First-principles data

## trigonal magnesium zinc oxide Mg2ZnO3 (P-3m1)
vdW-DF3-opt2 results
cell volume V (Z = 1): 57.42 Å³

## cubic yttrium titanium oxide Y3TiO (Pm-3m)
SevenNet-l3i5 (machine-learned potential) results
volume of the conventional unit cell: 105.0 Å³
number of formula units Z: 1
volume per atom: 21.01 Å³

## rhombohedral cobalt manganese molybdenum oxide CoMn2MoO6 (R3)
r2SCAN+U results
cell volume (hexagonal axes): 332.7 Å³
number of formula units Z: 3

## hexagonal intermetallic FeCo4Ni (P6/mmm)
r²SCAN results
cell volume V: 66.38 Å³
number of atoms in the cell: 6
volume per atom: 11.06 Å³

## RuZn2Si (P63/mmc)
r2SCAN+SOC results
unit cell volume (Z = 2): 116.7 Å³
volume per atom: 14.59 Å³

## As9S7 (P1)
r2SCAN+rVV10 results
unit cell volume: 813.1 Å³
number of atoms in the cell: 32

## hexagonal intermetallic La3Mg3Ir2Au (P-62m)
r²SCAN results
unit cell volume: 208.5 Å³
number of formula units Z: 1

## cubic intermetallic NaMgBi (F-43m)
r²SCAN results
unit cell volume (12 atoms): 352.5 Å³

## KTaSe2 (P-6m2)
r²SCAN results
unit cell volume: 90.59 Å³
number of formula units Z: 1

## orthorhombic indium gallium aluminum phosphide InGaAl2P4 (Amm2)
PBEsol results
cell volume: 343.8 Å³
number of atoms in the cell: 16
volume per atom: 21.49 Å³

## monoclinic Br2Li3N3 (C2)
r²SCAN results
unit cell volume: 303.0 Å³
number of formula units Z: 2

## TaIrAu (Imm2)
PBEsol results
unit cell volume (Z = 2): 95.59 Å³
volume per atom: 15.93 Å³

## Be2Sn2SbP3 (C2)
r²SCAN results
unit cell volume: 348.0 Å³
number of atoms in the cell: 16

## cubic ordered Sn0.5Si0.5O2 (F-43m)
PBEsol results
unit-cell volume (24 atoms): 537.8 Å³

## tetragonal Bi2Br2OS (P-4m2)
PBE+D3(BJ) results
unit-cell volume (6 atoms): 140.2 Å³

## tetragonal intermetallic Mg4Cu3 (I4/mmm)
r²SCAN results
cell volume: 232.3 Å³
number of atoms in the cell: 14
volume per atom: 16.59 Å³

## ZrPtGe (F-43m)
MACE-MPA-0 (machine-learned potential) results
volume of the conventional unit cell: 237.8 Å³
number of atoms in the cell: 12
volume per atom: 19.82 Å³

## orthorhombic CaCuLaSSe2 (Cmcm)
r2SCAN+rVV10 results
unit-cell volume: 538.1 Å³
number of atoms in the cell: 24

## cubic intermetallic CoAl2 (Fm-3m)
PET-OMat-S (machine-learned potential) results
unit-cell volume (Z = 4): 181.2 Å³

## ZrTiGe2 (Amm2)
PBE results
conventional cell volume: 142.6 Å³
number of formula units Z: 2

## monoclinic AgSSb (C2/m)
r²SCAN results
unit cell volume: 296.1 Å³
number of atoms in the cell: 12

## ThMgSi2 (I41/amd)
r²SCAN results
unit cell volume (Z = 8): 659.5 Å³
volume per atom: 20.61 Å³

## trigonal intermetallic PdNi2 (P-3m1)
EAM (force field) results
unit cell volume (3 atoms): 37.45 Å³

## diamond cubic silicon (Fd-3m)
HSE06 results
cell volume (8 atoms): 160.3 Å³
volume per atom: 20.04 Å³

## trigonal barium tin tantalum oxide Ba3SnTa2O9 (P-3m1)
MACE-MPA-0 (machine-learned potential) results
conventional cell volume (Z = 1): 241.2 Å³

## monoclinic magnesium zirconium oxide Mg2ZrO4 (C2/m)
SCAN results
unit cell volume (14 atoms): 179.3 Å³
volume per atom: 12.81 Å³

## tetragonal intermetallic Ir2ZnAl (P4/mmm)
HSE06 results
cell volume (Z = 1): 53.65 Å³

## Th7Au3 (P63mc)
r²SCAN results
cell volume (20 atoms): 592.8 Å³

## monoclinic CsP2S6Sb (P21)
PBE results
cell volume: 598.0 Å³
number of atoms in the cell: 20

## Ga2Si2O7 (C2/c)
HSE06 results
volume of the conventional unit cell: 489.3 Å³
number of atoms in the cell: 44

## rhombohedral lithium lanthanum iron oxide LiLa2FeO6 (R-3)
SevenNet-0 (machine-learned potential) results
remark: not the ground state
unit-cell volume (hexagonal axes, 30 atoms): 350.7 Å³

## monoclinic intermetallic Ta4CuAgGa2 (Pm)
r²SCAN results
cell volume: 132.5 Å³
number of atoms in the cell: 8
volume per atom: 16.57 Å³